First-principles data

Task: estimate the PW91 result for Ge8Si5Ta3 (space group Pmm2).
Answer: cell volume V 365.7 Å³ and number of atoms in the cell 16

Task: estimate the MACE-MPA-0 (machine-learned potential) result for the Au-Ag-Sn compound AuAg2Sn (space group I-4m2).
Answer: cell volume V 155.8 Å³, number of atoms in the cell 8 and volume per atom 19.48 Å³

Task: estimate the r²SCAN result for BaMgTiSe4 (space group P4/nbm).
Answer: cell volume V (14 atoms) 442.5 Å³ and volume per atom 31.61 Å³

Task: estimate the r²SCAN result for Mg3Zn2Cd3Se8 (magnesium zinc cadmium selenide) (space group Pm).
Answer: cell volume V 420.1 Å³, number of formula units Z 1 and volume per atom 26.26 Å³

Q: What does GGA-PBEsol give for NiAgIn4 (space group P4/mmm)?
A: The cell volume V is 127.1 Å³, the number of formula units Z is 1 and the volume per atom is 21.18 Å³.

Task: estimate the MACE-MPA-0 (machine-learned potential) result for KCoF3 (potassium cobalt fluoride) (space group P4/mmm).
Answer: cell volume V (Z = 1) 71.41 Å³ and volume per atom 14.28 Å³

Task: estimate the MACE-MPA-0 (machine-learned potential) result for Al2As5BIn2 (space group R3m).
Answer: cell volume V (hexagonal axes) 719.9 Å³ and number of atoms in the cell 30

Task: estimate the MACE-MPA-0 (machine-learned potential) result for Y2O3 (yttrium oxide) (space group P2_1/m).
Answer: cell volume V (20 atoms) 281.6 Å³ and volume per atom 14.08 Å³

Task: estimate the HSE06+D3(BJ) result for InAl2SeS2 (space group C2/m).
Answer: cell volume V 562.3 Å³ and number of formula units Z 4

Task: estimate the r²SCAN result for the Y-Ni-Au compound YNi2Au3 (space group Imm2).
Answer: cell volume V (12 atoms) 198.1 Å³ and volume per atom 16.51 Å³

Task: estimate the DFT-LDA result for MnPtSb (space group F-43m).
Answer: cell volume V 228.5 Å³, number of formula units Z 4 and volume per atom 19.04 Å³

Task: estimate the r²SCAN result for C2O6RbSc (space group C2/c).
Answer: cell volume V (Z = 4) 534.0 Å³

Q: What does GGA-PBEsol give for Cd4S3Se (space group Pmn2_1)?
A: The cell volume V is 408.3 Å³ and the number of formula units Z is 2.

Task: estimate the r²SCAN result for the La-Cu-Al compound LaCuAl6 (space group P4/mmm).
Answer: cell volume V 153.3 Å³ and number of formula units Z 1

Q: What does vdW-DF3-opt1 give for Au4La2LiMgZn4 (space group C2/m)?
A: The cell volume V is 471.1 Å³, the number of atoms in the cell is 24 and the volume per atom is 19.63 Å³.

Q: What does optPBE-vdW give for ZrTi2NbGe2 (zirconium titanium niobium germanide) (space group P4mm)?
A: The cell volume V is 104.7 Å³ and the number of formula units Z is 1.

Q: What does PBEsol+D3(BJ) give for AsBeCaH (space group P3m1)?
A: The cell volume V is 54.03 Å³ and the number of atoms in the cell is 4.

Task: estimate the r²SCAN+rVV10 result for Br4Cs2H2Si (space group I4/mmm).
Answer: cell volume V 576.5 Å³, number of atoms in the cell 18 and volume per atom 32.03 Å³

Task: estimate the r²SCAN result for Fe2GeSiY (space group I4mm).
Answer: cell volume V (10 atoms) 161.5 Å³

Task: estimate the HSE result for Pb2SnS3 (lead tin sulfide) (space group Immm).
Answer: cell volume V 311.2 Å³ and number of atoms in the cell 12

Task: estimate the HSE result for ZnSn2O3 (zinc tin oxide) (space group Cmc2_1).
Answer: cell volume V 429.8 Å³ and number of atoms in the cell 24

Task: estimate the r²SCAN result for Lu2CuO4 (lutetium copper oxide) (space group I4/mmm).
Answer: cell volume V 163.8 Å³ and number of atoms in the cell 14

Q: What does GGA-PBEsol give for Cd3Mg2Se4Te2Zn (space group Cm)?
A: The cell volume V (24 atoms) is 681.4 Å³.

Task: estimate the MACE-MPA-0 (machine-learned potential) result for CsRbO (cesium rubidium oxide) (space group F-43m).
Answer: cell volume V (12 atoms) 350.0 Å³